Computed values

Task: estimate the Stillinger-Weber (force field) result for ordered Cd0.2Hg0.8Se [Imm2].
Answer: shear modulus (Hill average) 20.95 GPa, Young's modulus (Hill average) 55.40 GPa, Poisson's ratio (Hill average) 0.322, longitudinal speed of sound in a polycrystal 3.211 km/s, transverse speed of sound in a polycrystal 1.644 km/s and elastic Debye temperature 180.4 K

Q: What does EAM (force field) give for MoAg2 [R-3m]?
A: The shear modulus (Hill average) is 33.64 GPa, the Young's modulus (Hill average) is 91.36 GPa, the elastic constant C11 is 166.8 GPa, the elastic constant C12 is 98.21 GPa, the elastic constant C13 is 64.00 GPa and the elastic constant C33 is 180.2 GPa.

Task: estimate the PET-MAD-S 1.6 (machine-learned potential) result for BaAgPb6 [P4/mmm].
Answer: shear modulus (Hill average) 4.05 GPa, Young's modulus (Hill average) 11.73 GPa, elastic constant C11 44.79 GPa, elastic constant C12 38.68 GPa, elastic constant C13 31.49 GPa and elastic constant C33 56.46 GPa

Task: estimate the DFT (PBEsol) result for NbIrSi [F-43m].
Answer: shear modulus (Hill average) 88.29 GPa, Young's modulus (Hill average) 233.7 GPa, elastic constant C11 309.5 GPa, elastic constant C12 176.2 GPa, elastic constant C44 106.6 GPa and highest zone-centre vibration of the computed cell 288.0 cm⁻¹

Task: estimate the PET-OMat-S (machine-learned potential) result for PdAgF4 [C2/m].
Answer: shear modulus (Hill average) 12.18 GPa, Young's modulus (Hill average) 33.97 GPa, Poisson's ratio (Hill average) 0.395, longitudinal speed of sound in a polycrystal 3.653 km/s, transverse speed of sound in a polycrystal 1.525 km/s and elastic Debye temperature 206.7 K

Task: estimate the EAM (force field) result for Co3PdNi4 [Pmm2].
Answer: shear modulus (Hill average) 65.48 GPa, Young's modulus (Hill average) 174.2 GPa, Poisson's ratio (Hill average) 0.330, longitudinal speed of sound in a polycrystal 5.272 km/s, transverse speed of sound in a polycrystal 2.655 km/s and elastic Debye temperature 391.9 K

Q: What does MACE-MPA-0 (machine-learned potential) give for CaNiPdGeSi [P4/nmm] (SL with (m, n) = (1, 1))?
A: The shear modulus (Hill average) is 35.47 GPa, the Young's modulus (Hill average) is 94.06 GPa, the elastic constant C11 is 149.9 GPa, the elastic constant C12 is 47.50 GPa, the elastic constant C13 is 73.28 GPa and the elastic constant C33 is 122.8 GPa.

Task: estimate the MACE-MPA-0 (machine-learned potential) result for Ta4VCN4 [P3m1].
Answer: shear modulus (Hill average) 122.6 GPa, Young's modulus (Hill average) 328.2 GPa, elastic constant C11 579.8 GPa, elastic constant C12 240.7 GPa, elastic constant C13 200.8 GPa and elastic constant C33 607.6 GPa

Task: estimate the MACE-MPA-0 (machine-learned potential) result for La2FeRuGe2 [P-4m2] (1 + 1 superlattice).
Answer: shear modulus (Hill average) 33.72 GPa, Young's modulus (Hill average) 83.48 GPa, highest zone-centre vibration of the computed cell 217.2 cm⁻¹, Poisson's ratio (Hill average) 0.238, longitudinal speed of sound in a polycrystal 3.655 km/s and transverse speed of sound in a polycrystal 2.144 km/s

Task: estimate the MACE-MPA-0 (machine-learned potential) result for Rh4CoSi2 [R-3m].
Answer: shear modulus (Hill average) 79.14 GPa, Young's modulus (Hill average) 212.3 GPa, elastic constant C11 332.4 GPa, elastic constant C12 200.0 GPa, elastic constant C13 164.1 GPa and elastic constant C33 300.7 GPa

Task: estimate the PET-OMat-S (machine-learned potential) result for SrLa2Cu [P4mm].
Answer: shear modulus (Hill average) 14.53 GPa, Young's modulus (Hill average) 36.16 GPa, elastic constant C11 47.74 GPa, elastic constant C12 13.09 GPa, elastic constant C13 13.51 GPa and elastic constant C33 37.46 GPa

Q: What does PET-OMAD-S (machine-learned potential) give for In4PAs2Sb [R3m]?
A: The shear modulus (Hill average) is 23.54 GPa, the Young's modulus (Hill average) is 61.34 GPa, the elastic constant C11 is 86.88 GPa, the elastic constant C12 is 35.32 GPa, the elastic constant C13 is 31.35 GPa and the elastic constant C33 is 97.16 GPa.

Q: What does HSE06 hybrid DFT give for Ir7Zn [Fm-3m]?
A: The shear modulus (Hill average) is 204.9 GPa, the Young's modulus (Hill average) is 514.9 GPa, the elastic constant C11 is 564.0 GPa, the elastic constant C12 is 246.7 GPa, the elastic constant C44 is 243.1 GPa and the Poisson's ratio (Hill average) is 0.257.

Q: What does MACE-MPA-0 (machine-learned potential) give for Ta3W2Ru [Cmm2]?
A: The shear modulus (Hill average) is 91.19 GPa, the Young's modulus (Hill average) is 245.4 GPa, the Poisson's ratio (Hill average) is 0.346, the longitudinal speed of sound in a polycrystal is 4.809 km/s, the transverse speed of sound in a polycrystal is 2.335 km/s and the elastic Debye temperature is 305.4 K.

Task: estimate the PET-MAD-S 1.6 (machine-learned potential) result for Pb7GaSn [P312].
Answer: shear modulus (Hill average) 5.24 GPa, Young's modulus (Hill average) 15.13 GPa, highest zone-centre vibration of the computed cell 81.39 cm⁻¹, energy of mixing from Pb7Sn2 and Pb7Ga2 in the P-31m structure -1.010 meV/atom, Poisson's ratio (Hill average) 0.443 and longitudinal speed of sound in a polycrystal 2.252 km/s

Task: estimate the optB88-vdW result for Mo6SnPt [Pm-3].
Answer: shear modulus (Hill average) 86.07 GPa, Young's modulus (Hill average) 230.2 GPa, highest zone-centre vibration of the computed cell 240.1 cm⁻¹, Poisson's ratio (Hill average) 0.337, longitudinal speed of sound in a polycrystal 5.569 km/s and transverse speed of sound in a polycrystal 2.761 km/s